r2SCAN+rVV10 run on Pt(111)/TeO2(101) (paratellurite structure) (remark: this method failed a lab check: a work of adhesion's change between two substrates) finished: interface separation energy = 0.920 J/m^2, metal–substrate work of adhesion Wa (not exceeding 2σ_metal) = 0.921 J/m^2, wetting angle = 124 degrees
r2SCAN meta-GGA run on MgIn2Ga [P4/mmm] finished: absolute value of eQV_zz/h at the indium nucleus = 66.3 MHz, highest NQR transition frequency for In = 10.7 MHz, Vzz at the Ga nucleus = 2.05 ×10²¹ V/m², quadrupole asymmetry parameter for gallium = 0.00, absolute value of eQV_zz/h at the gallium nucleus = 8.49 MHz, highest NQR transition frequency for Ga = 4.25 MHz
r2SCAN meta-GGA run on La2Ag3AuGa4 [P-4m2] finished: position of the reflectivity dip = 420 nm, R at the reflectance dip = 39 %
r2SCAN meta-GGA run on (110)-oriented ZnF2·H2O surface [Cmcm] finished: surface IP = 8.59 eV
r2SCAN+U + spin-orbit coupling run on CoAsO4 [I4_1md], negative charge carriers (e⁻) finished: 900 K Seebeck coefficient when doped to 1e+18 carriers per cubic centimeter = -800 uV/K, 900 K Seebeck coefficient when doped to 1e+19 carriers per cubic centimeter = -602 uV/K, 900 K Seebeck coefficient when doped to 1e+20 carriers per cubic centimeter = -406 uV/K, 900 K Seebeck coefficient when doped to 1e+21 carriers per cubic centimeter = -224 uV/K
r2SCAN meta-GGA run on Mg6CuIn3 [P2_1/m] finished: atomic volume = 22.0 Å³ per atom
r2SCAN meta-GGA run on La2Pd4Ga3Sb [P-4m2] finished: hyperbolic window width = 0.00 eV, average interband ε₂ between 800 and 2500 nm = 41
r2SCAN meta-GGA run on rock salt TbSe [Fm-3m] finished: D(EF) = 0.47 per eV per atom